{"compound": "MoO₂(TeO₃)", "space_group": "P2₁/c, No. 14", "method": "r2SCAN+rVV10", "exfoliation energy [meV/Å^2]": 24.5, "exfoliation energy per atom [meV atom⁻¹]": 48, "ionisation energy I of the free-standing layer [eV]": 7.76}
{"compound": "La₂CoCu₃As₄", "space_group": "P4̄m2, No. 115", "method": "r²SCAN", "plasma energy ħω_p [eV]": 3.23, "rms electron group velocity at EF [×10⁵ m/s]": 4.48, "ρλ [×10⁻¹⁶ Ω m²]": 28.0, "smallest principal plasma frequency [eV]": 1.16, "largest principal plasma frequency [eV]": 3.87, "product of bulk resistivity and mean free path (ρ0λ) along the optimal axis [×10⁻¹⁶ Ω m²]": 20.4}
{"compound": "LiMo₂O₄", "space_group": "Imma, No. 74", "system": "(010) face", "method": "r2SCAN+U", "remark": "with the H2O split", "H₂O adsorption energy at a metal or metalloid cation site [eV]": -2.02}
{"compound": "Fe5Co2Pd", "space_group": "I-4m2", "system": "+1.5% biaxial strain in the (001) plane", "method": "SevenNet-0 (machine-learned potential)", "remark": "doubtful: it relaxed to a cell whose proportions differ from the given one's by over 8%", "elastic strain energy [meV atom⁻¹]": 2.458, "average of the two in-plane principal stresses (tension taken as positive) [GPa]": 2.349}